PET-OMat-S (machine-learned potential) run on ScAl2GaN4 (R-3m) finished: lowest optical phonon at the zone centre (negative if imaginary) = 117.2 cm⁻¹, mean lattice thermal conductivity at 300 K = 8.212 W/(m K), lattice thermal conductivity across the c axis at 300 K = 9.902 W/(m K), lattice thermal conductivity along the c axis at 300 K = 4.832 W/(m K), mean lattice thermal conductivity at 300 K with a single isotope of each element = 8.230 W/(m K)
DFT-PBEsol run on InAl2P2As (I-4m2), -3% (001) biaxial strain finished: lowest optical phonon at the zone centre (negative if imaginary) = 74.41 cm⁻¹, mean lattice thermal conductivity at 300 K = 23.94 W/(m K), lattice thermal conductivity across the c axis at 300 K = 27.27 W/(m K), mean lattice thermal conductivity at 300 K with a single isotope of each element = 23.99 W/(m K)
MACE-MPA-0+D3(BJ) (machine-learned potential) run on ZnCSe3 (R-3c) finished: lowest optical phonon at the zone centre (negative if imaginary) = -30.73 cm⁻¹
PET-OMAD-S (machine-learned potential) run on Ca2ZnH6 (I4/mmm) finished: lowest optical phonon at the zone centre (negative if imaginary) = 99.38 cm⁻¹